DFT results

1. In2SnSe in I-42d: r2SCAN+rVV10 electric field gradient V$_{zz}$ at In -20.4 ×10²¹ V/m², asymmetry parameter of the electric field gradient at In 0.37, In quadrupolar coupling constant C$_Q$ (absolute value) 381 MHz, max. NQR freq. (In) 62.8 MHz, electric field gradient V$_{zz}$ at Sn -0.80 ×10²¹ V/m², asymmetry parameter of the electric field gradient at Sn 0.00